Simulation summary

K2ScF5 in C2/m, no. 12 was studied in r²SCAN, where its nearest-neighbour bond length d(Sc–F) equals 1.97 Å and its nearest-neighbour bond length d(K–F) equals 2.59 Å.
Within r2SCAN+rVV10, C11H15ClN4O in P-1 is found to have a nearest-neighbour bond length d(H–N) of 1.00 Å, a nearest-neighbour bond length d(C–H) of 1.09 Å, a nearest-neighbour bond length d(C–O) of 1.23 Å, a nearest-neighbour bond length d(C–N) of 1.31 Å, a minimum C–C interatomic distance of 1.40 Å and a nearest-neighbour bond length d(C–Cl) of 1.75 Å.
Tl2PaI2Cl4 in C2/m, no. 12 was studied in r2SCAN+rVV10, where its nearest-neighbour bond length d(Pa–Cl) equals 2.63 Å, its nearest-neighbour bond length d(Pa–I) equals 3.05 Å and its nearest-neighbour bond length d(Tl–Cl) equals 3.25 Å.
Within r²SCAN, pyrite-type rhodium(IV) oxide is found to have a nearest-neighbour bond length d(Rh–O) of 1.98 Å.
Within r²SCAN, Mg17GaAl11 in Cm, no. 8 is found to have a nearest-neighbour bond length d(Ga–Al) of 2.66 Å, a minimum Al–Al interatomic distance of 2.68 Å, a nearest-neighbour bond length d(Mg–Ga) of 2.84 Å, a nearest-neighbour bond length d(Mg–Al) of 2.87 Å and a minimum Mg–Mg interatomic distance of 3.02 Å.
Within r²SCAN, BaYMg17 in R3m, no. 160 is found to have a minimum Mg–Mg interatomic distance of 2.99 Å, a nearest-neighbour bond length d(Y–Mg) of 3.50 Å and a nearest-neighbour bond length d(Ba–Mg) of 3.70 Å.
CoGeRuO6 in P-31c was studied in r2SCAN+U, where its nearest-neighbour bond length d(Ge–O) equals 1.89 Å, its nearest-neighbour bond length d(Ru–O) equals 1.92 Å and its nearest-neighbour bond length d(Co–O) equals 2.09 Å.
Within r²SCAN, Na3GaCr2Se6 in C2/m, no. 12 is found to have a nearest-neighbour bond length d(Cr–Se) of 2.57 Å, a nearest-neighbour bond length d(Ga–Se) of 2.61 Å and a nearest-neighbour bond length d(Na–Se) of 2.95 Å.
C6H9ClN2 in P-1, no. 2 was studied in r2SCAN+rVV10, where its nearest-neighbour bond length d(C–H) equals 1.08 Å, its nearest-neighbour bond length d(C–N) equals 1.34 Å, its minimum N–N interatomic distance equals 1.35 Å and its nearest-neighbour bond length d(C–Cl) equals 1.84 Å.
Within r²SCAN, MnPd7As2 in I4/mmm, no. 139 is found to have a nearest-neighbour bond length d(Pd–As) of 2.47 Å, a nearest-neighbour bond length d(Mn–Pd) of 2.79 Å and a minimum Pd–Pd interatomic distance of 2.79 Å.
Sc6PdZn5 in Cmmm was studied in r²SCAN, where its nearest-neighbour bond length d(Sc–Zn) equals 2.85 Å and its nearest-neighbour bond length d(Sc–Pd) equals 2.86 Å.
Within r²SCAN, SrMg2In3 in Cmcm, no. 63 is found to have a nearest-neighbour bond length d(Mg–In) of 2.89 Å, a minimum In–In interatomic distance of 2.90 Å and a nearest-neighbour bond length d(Sr–In) of 3.34 Å.